Computed values

With PBEsol, we obtain for ZrCo4Sn in F-43m a magnetic moment of 3.1 μB per formula unit.
With r²SCAN, we obtain for tetragonal RuOs$_{2}$Al$_{2}$Ge$_{3}$ in P-4n2 a magnetic moment of 0.00 μB per formula unit.
With r²SCAN, we obtain for tetragonal TmYBC$_{2}$ in I4mm (remark: 4f moments left out) a magnetic moment of 0.00 μB per formula unit.
With r²SCAN, we obtain for orthorhombic YTi$_{4}$N$_{6}$ in Cmcm a magnetic moment of 0.00 μB per formula unit.
Calculations on rhombohedral Na$_{2}$SrMnCl$_{6}$ in R3 with r2SCAN+U+rVV10 yield a magnetic moment of 5.0 μB per formula unit.
Calculations on rhombohedral Sr$_{6}$Ga$_{5}$N in R-3c with r²SCAN yield a magnetic moment of 0.00 μB per formula unit.
With r2SCAN+rVV10, we obtain for hexagonal manganese mononitride in P6$_{3}$/mmc a magnetic moment of 0.00 μB per formula unit.
With r²SCAN, we obtain for tetragonal potassium ferrate(V) in I4/mmm (remark: another spin order may be lower) a magnetic moment of 5.00 μB per formula unit.
With r²SCAN, we obtain for SmVO4 in Ia-3d (remark: 4f moments left out) a magnetic moment of 0.00 μB per formula unit.
With PBE, we obtain for cubic gadolinium monoantimonide in Fm-3m (remark: other calculations of this phase find no net moment) a magnetic moment of 7.03 μB per formula unit.
With r²SCAN, we obtain for tetragonal MnNi$_{4}$In in P4/mmm (remark: the magnetic order is undecided) a magnetic moment of 0.83 μB per formula unit.
Calculations on rhombohedral YSc$_{4}$N$_{5}$ in R-3m with r²SCAN yield a magnetic moment of 0.00 μB per formula unit.
With r²SCAN, we obtain for orthorhombic K$_{3}$OCl in Pnma a magnetic moment of 0.00 μB per formula unit.
Calculations on hexagonal Ba$_{3}$CaPo$_{2}$S$_{3}$ in P6$_{3}$/mcm with r²SCAN yield a magnetic moment of 0.00 μB per formula unit.
With r²SCAN, we obtain for Ni2BeZn in Fm-3m a magnetic moment of 0.33 μB per formula unit.
Calculations on cubic Ta$_{15}$CrC$_{16}$ in Im-3m with r²SCAN yield a magnetic moment of 0.00 μB per formula unit.
Calculations on WMo2Ni3Pd3 in Pmmm with r²SCAN yield a magnetic moment of 0.00 μB per formula unit.
With HSE06+D3, we obtain for Bi2Ti4O11 in C2/m a magnetic moment of 0.00 μB per formula unit.
With PBE, we obtain for cubic Sc$_{4}$Pd$_{3}$Sb$_{4}$ in P-43m a magnetic moment of 0.00 μB per formula unit.
With r²SCAN, we obtain for HfTi3GeSi7 in P-1 a magnetic moment of 0.00 μB per formula unit.
With r²SCAN, we obtain for monoclinic Nb$_{2}$Cr$_{3}$B$_{4}$ in P2$_{1}$/c a magnetic moment of 0.00 μB per formula unit.
Calculations on NbRhSn half-Heusler with r2SCAN+rVV10 yield a magnetic moment of 0.00 μB per formula unit.
Calculations on orthorhombic HfCo$_{2}$In in Immm with LDA (remark: another spin order may be lower) yield a magnetic moment of 0.93 μB per formula unit.
With LDA, we obtain for tetragonal UAuP$_{2}$ in I4/mmm (remark: doubtful) a magnetic moment of 0.00 μB per formula unit.